According to r²SCAN, Na3MgH5 in P4/mbm has a magnetic moment per atom of 0.00 μ_B/atom.